SrTiN2 [P4/nmm]
functional: r²SCAN shifted to the HSE06 gap
calculated onset above band gap: 0.00 eV
onset of direct absorption at 10 per μm: 3.30 eV
direct absorption at 589 nm: 8.6 per μm
efficiency of an ideal solar cell 0.5 μm thick by direct absorption: 23.6 %

BiScIn2S6 [P21/m]
functional: r²SCAN shifted to the HSE06 gap + SOC
calculated onset above band gap: 0.19 eV
onset of direct absorption at 10 per μm: 2.69 eV
direct absorption at 589 nm: 0.00 per μm
efficiency of an ideal solar cell 0.5 μm thick by direct absorption: 13.1 %

NiAs-type MgTe [P63/mmc]
functional: r²SCAN+rVV10 shifted to the HSE06 gap
calculated onset above band gap: 1.46 eV
onset of direct absorption at 10 per μm: 3.19 eV
direct absorption at 589 nm: 0.00 per μm
efficiency of an ideal solar cell 0.5 μm thick by direct absorption: 2.3 %

AuInS2 [R-3m]
functional: r²SCAN shifted to the HSE06 gap
calculated onset above band gap: 0.85 eV
onset of direct absorption at 10 per μm: 3.34 eV
direct absorption at 589 nm: 0.042 per μm
efficiency of an ideal solar cell 0.5 μm thick by direct absorption: 8.6 %

KCrP2Se4S3 [C2]
functional: r²SCAN+rVV10 shifted to the HSE06 gap
calculated onset above band gap: 0.06 eV
onset of direct absorption at 10 per μm: 2.96 eV
direct absorption at 589 nm: 0.00 per μm
efficiency of an ideal solar cell 0.5 μm thick by direct absorption: 8.9 %

CsTcH2Br8 [P-1]
functional: r²SCAN+rVV10 shifted to the HSE06 gap
calculated onset above band gap: 0.02 eV
direct absorption at 589 nm: 8.8 per μm
efficiency of an ideal solar cell 0.5 μm thick by direct absorption: 29.1 %

InAl2As3 [Cc]
functional: r²SCAN+rVV10 shifted to the HSE06 gap
calculated onset above band gap: 0.06 eV
onset of direct absorption at 10 per μm: 2.98 eV
direct absorption at 589 nm: 1.0 per μm
efficiency of an ideal solar cell 0.5 μm thick by direct absorption: 19.5 %

Na2Cr2TiS6 [C2/m]
functional: r²SCAN shifted to the HSE06 gap
calculated onset above band gap: 0.14 eV
onset of direct absorption at 10 per μm: 2.04 eV
efficiency of an ideal solar cell 0.5 μm thick by direct absorption: 22.5 %

NiPdPuO6 [P-31c]
functional: r²SCAN+U shifted to the HSE06 gap
calculated onset above band gap: 0.13 eV
onset of direct absorption at 10 per μm: 2.13 eV
direct absorption at 589 nm: 0.00 per μm
efficiency of an ideal solar cell 0.5 μm thick by direct absorption: 18.1 %

Sr5N2Se2 [C2/m]
functional: r²SCAN+rVV10 shifted to the HSE06 gap
calculated onset above band gap: 0.42 eV
onset of direct absorption at 10 per μm: 2.80 eV
direct absorption at 589 nm: 2.3 per μm
efficiency of an ideal solar cell 0.5 μm thick by direct absorption: 18.1 %

Sr2PaScAs4 [P2/m]
functional: r²SCAN shifted to the HSE06 gap + SOC
calculated onset above band gap: 0.20 eV
onset of direct absorption at 10 per μm: 1.44 eV
direct absorption at 589 nm: 32 per μm
efficiency of an ideal solar cell 0.5 μm thick by direct absorption: 19.3 %

Ag3UI2Cl6 [C2/m]
functional: r²SCAN+U shifted to the HSE06 gap
calculated onset above band gap: 0.13 eV
onset of direct absorption at 10 per μm: 2.13 eV
direct absorption at 589 nm: 7.8 per μm
efficiency of an ideal solar cell 0.5 μm thick by direct absorption: 21.2 %

CaPtP2O7 [Imma]
functional: r²SCAN shifted to the HSE06 gap
calculated onset above band gap: 2.17 eV
onset of direct absorption at 10 per μm: 4.23 eV
direct absorption at 589 nm: 0.072 per μm
efficiency of an ideal solar cell 0.5 μm thick by direct absorption: 0.7 %

Sr2YbSbBr3 [P4/mmm]
functional: r²SCAN+rVV10 shifted to the HSE06 gap
calculated onset above band gap: 0.00 eV
onset of direct absorption at 10 per μm: 2.14 eV
direct absorption at 589 nm: 8.9 per μm
efficiency of an ideal solar cell 0.5 μm thick by direct absorption: 22.8 %

ordered RbYTe1.5Se0.5 [P3m1]
functional: r²SCAN+rVV10 shifted to the HSE06 gap
calculated onset above band gap: 0.97 eV
onset of direct absorption at 10 per μm: 2.97 eV
direct absorption at 589 nm: 0.00 per μm
efficiency of an ideal solar cell 0.5 μm thick by direct absorption: 3.7 %

Rb2Cr2US6 [C2/m]
functional: r²SCAN+rVV10 shifted to the HSE06 gap
calculated onset above band gap: 0.11 eV
onset of direct absorption at 10 per μm: 2.86 eV
direct absorption at 589 nm: 1.4 per μm
efficiency of an ideal solar cell 0.5 μm thick by direct absorption: 19.7 %

ordered K0.5Na0.5ZnP [P-3m1]
functional: r²SCAN shifted to the HSE06 gap
calculated onset above band gap: 0.05 eV
onset of direct absorption at 10 per μm: 2.74 eV
direct absorption at 589 nm: 2.4 per μm
efficiency of an ideal solar cell 0.5 μm thick by direct absorption: 24.2 %

CaZnAsBr [R-3m]
functional: r²SCAN+rVV10 shifted to the HSE06 gap
calculated onset above band gap: 0.73 eV
onset of direct absorption at 10 per μm: 2.90 eV
direct absorption at 589 nm: 0.040 per μm
efficiency of an ideal solar cell 0.5 μm thick by direct absorption: 9.5 %

MgTa2Co3Sb3 [Cc]
functional: r²SCAN shifted to the HSE06 gap
calculated onset above band gap: 0.30 eV
onset of direct absorption at 10 per μm: 2.14 eV
direct absorption at 589 nm: 8.0 per μm
efficiency of an ideal solar cell 0.5 μm thick by direct absorption: 22.2 %

CaLaAgTe3 [P21/m]
functional: r²SCAN+rVV10 shifted to the HSE06 gap
calculated onset above band gap: 0.38 eV
onset of direct absorption at 10 per μm: 2.52 eV
direct absorption at 589 nm: 3.2 per μm
efficiency of an ideal solar cell 0.5 μm thick by direct absorption: 22.2 %

Ni2GeSe4 [Pnma]
functional: r²SCAN shifted to the HSE06 gap
calculated onset above band gap: 0.05 eV
onset of direct absorption at 10 per μm: 2.03 eV
direct absorption at 589 nm: 13 per μm
efficiency of an ideal solar cell 0.5 μm thick by direct absorption: 25.9 %

Sr3NiInO6 [C2/c]
functional: r²SCAN+U shifted to the HSE06 gap
calculated onset above band gap: 0.18 eV
onset of direct absorption at 10 per μm: 3.39 eV
direct absorption at 589 nm: 0.00 per μm
efficiency of an ideal solar cell 0.5 μm thick by direct absorption: 8.8 %

AgInGeSe4 [I-4]
functional: r²SCAN+rVV10 shifted to the HSE06 gap
calculated onset above band gap: 0.04 eV
onset of direct absorption at 10 per μm: 2.74 eV
direct absorption at 589 nm: 3.3 per μm
efficiency of an ideal solar cell 0.5 μm thick by direct absorption: 23.8 %

Sr3Co2IrO9 [C2]
functional: r²SCAN+U shifted to the HSE06 gap
calculated onset above band gap: 0.47 eV
onset of direct absorption at 10 per μm: 2.39 eV
direct absorption at 589 nm: 1.1 per μm
efficiency of an ideal solar cell 0.5 μm thick by direct absorption: 19.9 %

Cs3Ba2NpSe6 [C2/m]
functional: r²SCAN+rVV10 shifted to the HSE06 gap
calculated onset above band gap: 0.29 eV
onset of direct absorption at 10 per μm: 2.10 eV
direct absorption at 589 nm: 10 per μm
efficiency of an ideal solar cell 0.5 μm thick by direct absorption: 25.9 %

monoclinic MnSb2S4
functional: r²SCAN+rVV10 shifted to the HSE06 gap
calculated onset above band gap: 0.37 eV
onset of direct absorption at 10 per μm: 2.57 eV
direct absorption at 589 nm: 0.28 per μm
efficiency of an ideal solar cell 0.5 μm thick by direct absorption: 15.7 %

K3Ca3IO8 [R-3m]
functional: r²SCAN shifted to the HSE06 gap
calculated onset above band gap: 0.27 eV
onset of direct absorption at 10 per μm: 5.71 eV
direct absorption at 589 nm: 0.00 per μm
efficiency of an ideal solar cell 0.5 μm thick by direct absorption: 9.4 %

Cs3Ag3As2 [R-3m]
functional: r²SCAN+rVV10 shifted to the HSE06 gap
calculated onset above band gap: 0.18 eV
onset of direct absorption at 10 per μm: 2.50 eV
direct absorption at 589 nm: 0.00 per μm
efficiency of an ideal solar cell 0.5 μm thick by direct absorption: 17.6 %

Ba2AlSbSe5 [Cmc21]
functional: r²SCAN+rVV10 shifted to the HSE06 gap
calculated onset above band gap: 0.38 eV
onset of direct absorption at 10 per μm: 2.80 eV
direct absorption at 589 nm: 0.00 per μm
efficiency of an ideal solar cell 0.5 μm thick by direct absorption: 13.5 %

ReAlGe [I4mm]
functional: r²SCAN shifted to the HSE06 gap
calculated onset above band gap: 0.56 eV
onset of direct absorption at 10 per μm: 2.07 eV
direct absorption at 589 nm: 11 per μm
efficiency of an ideal solar cell 0.5 μm thick by direct absorption: 12.2 %

Li2Mg3PaSe6 [C2/m]
functional: r²SCAN shifted to the HSE06 gap
calculated onset above band gap: 0.49 eV
onset of direct absorption at 10 per μm: 4.51 eV
direct absorption at 589 nm: 0.00 per μm
efficiency of an ideal solar cell 0.5 μm thick by direct absorption: 2.8 %

BaCu2SnSeS3 [P1]
functional: r²SCAN+rVV10 shifted to the HSE06 gap
calculated onset above band gap: 0.05 eV
onset of direct absorption at 10 per μm: 2.59 eV
direct absorption at 589 nm: 1.9 per μm
efficiency of an ideal solar cell 0.5 μm thick by direct absorption: 21.6 %